First-principles data

crystal & symmetry & theory & result \\
\hline
Rh$_{6}$FeMo & P4/mmm, No. 123 & r²SCAN & unit cell volume 110.2 Å³; number of atoms in the cell 8 \\
ordered Zr$_{0.75}$Ti$_{0.25}$O$_{2}$ & I$\bar{4}$2m, No. 121 & PET-MAD-S 1.6 (machine-learned potential) & volume of the unit cell (24 atoms) 265.6 Å³ \\
B$_{4}$As$_{3}$P & Cm, No. 8 & optB86b-vdW & cell volume (16 atoms) 213.1 Å³ \\
Al$_{3}$GaO$_{6}$ & R3, No. 146 & r²SCAN+U & volume of the conventional unit cell (hexagonal axes) 263.1 Å³; number of formula units Z 3; volume per atom 8.770 Å³ \\
Sr2Zn3 & Immm & PBEsol & volume of the conventional unit cell 251.5 Å³; number of atoms in the cell 10 \\
SnMgGe$_{2}$Sb$_{4}$ & Cm, No. 8 & PET-MAD-S 1.6 (machine-learned potential) & unit-cell volume 422.0 Å³; number of formula units Z 2 \\
CrS$_{2}$IO$_{8}$ & C2/m, No. 12 & r²SCAN+U & cell volume (Z = 2) 381.8 Å³; volume per atom 15.91 Å³ \\
KB$_{5}$C & I4/mmm, No. 139 & r²SCAN & conventional cell volume 280.0 Å³; number of formula units Z 4 \\